Q: What does r2SCAN+rVV10 with HSE06 band edges give for a strontium antisite on the antimony site (Sr_Sb) in SrSbS₂F in P1̄, triclinic (2i site, fractional coordinates 0.27, 0.6, 0.63, growth regime where this defect forms most readily)?
A: The formation energy with Fermi level at valence band top (charge +1) is -0.35 eV, the formation energy with Fermi level at valence band top (charge 0) is 1.24 eV and the formation energy with Fermi level at valence band top (charge -1) is 2.17 eV.

Q: What does r2SCAN with HSE06 band edges give for substitutional nitrogen on the oxygen site (N_O) in spurrite (Ca₅Si₂O₈(CO₃)) (Wyckoff site 4e at 0.26, 0.7, 0.21, growth conditions giving the lowest defect formation energy) (remark: further charges may be stable)?
A: The formation energy with Fermi level at valence band top (charge 0) is 2.59 eV and the formation energy with Fermi level at valence band top (charge -1) is 4.68 eV.

Task: estimate the r2SCAN with HSE06 band edges result for a neodymium antisite on the strontium site (Nd_Sr) in double perovskite Sr₂NdTaO₆ (defect formation energy minimized over growth conditions) (remark: further charges may be stable).
Answer: formation energy with Fermi level at valence band top (charge +1) -3.83 eV and formation energy with Fermi level at valence band top (charge 0) 1.08 eV

Task: estimate the r2SCAN+rVV10 with HSE06 band edges result for interstitial H in Sr3Te2S in I4/mmm (in the growth that favours it most).
Answer: formation energy with Fermi level at valence band top (charge +1) 0.39 eV and formation energy with Fermi level at valence band top (charge -1) 3.11 eV

Q: What does r2SCAN with HSE06 band edges give for substitutional magnesium on the gallium site (Mg_Ga) in ordered Ga₀.₇₅Al₀.₂₅N in Pm, monoclinic (under growth conditions most conducive to the defect, on the 1a site at (0.5, 0, 0.67)) (remark: further charges may be stable)?
A: The formation energy with Fermi level at valence band top (charge 0) is 2.02 eV and the formation energy with Fermi level at valence band top (charge -1) is 2.52 eV.

Q: What does r2SCAN with HSE06 band edges give for the gallium self-interstitial (Gaᵢ) in Sc₃Ga₅O₁₂ in Ia3̄d, cubic (defect formation energy minimized over growth conditions) (remark: further charges may be stable)?
A: The formation energy with Fermi level at valence band top (charge +3) is -5.51 eV and the formation energy with Fermi level at valence band top (charge +1) is 2.26 eV.

Task: estimate the r2SCAN+rVV10 with HSE06 band edges result for substitutional magnesium on the gallium site (Mg_Ga) in In₂GaF₅ in C2/c, monoclinic (defect formation energy minimized over growth conditions) (remark: further charges may be stable).
Answer: formation energy with Fermi level at valence band top (charge -1) 1.85 eV

Task: estimate the r2SCAN with HSE06 band edges result for substitutional sulfur on the oxygen site (S_O) in monoclinic Dy₂O₃ in C2/m, monoclinic (under growth conditions most conducive to the defect, on the 2a site at (0, 0, 0)) (remark: further charges may be stable).
Answer: formation energy with Fermi level at valence band top (charge +3) -0.83 eV, formation energy with Fermi level at valence band top (charge +2) -0.36 eV, formation energy with Fermi level at valence band top (charge +1) 0.41 eV, formation energy with Fermi level at valence band top (charge 0) 1.26 eV and formation energy with Fermi level at valence band top (charge -2) 12.02 eV

Q: What does r2SCAN+rVV10 with HSE06 band edges give for a selenium antisite on the indium site (Se_In) in SrIn₂Se₄ in Fddd, orthorhombic (32h position, fractional coordinates 0.09, 0.0, 0.95, optimal growth conditions for forming this defect) (remark: further charges may be stable)?
A: The formation energy with Fermi level at valence band top (charge -3) is 6.99 eV.

Task: estimate the r2SCAN with HSE06 band edges result for substitutional carbon on the oxygen site (C_O) in Bi₂(SO₄)(TeO₃)₂ in C2/c, monoclinic (8f site at (0.2, 0.39, 0.01), most favorable growth conditions for the defect) (remark: further charges may be stable).
Answer: formation energy with Fermi level at valence band top (charge -2) 10.98 eV

Q: What does r2SCAN with HSE06 band edges give for substitutional arsenic on the germanium site (As_Ge) in KGeH₃ in P2₁/m, monoclinic (Δμ from equilibrium with the host's decomposition products)?
A: The formation energy with Fermi level at valence band top (charge +1) is -0.37 eV, the formation energy with Fermi level at valence band top (charge 0) is 1.76 eV and the formation energy with Fermi level at valence band top (charge -1) is 3.52 eV.

Task: estimate the r2SCAN with HSE06 band edges result for a gallium vacancy defect (Vac_Ga) in ordered Ga₀.₇₅Al₀.₂₅P in P4̄3m, cubic (defect formation energy minimized over growth conditions).
Answer: formation energy with Fermi level at valence band top (charge -3) 6.94 eV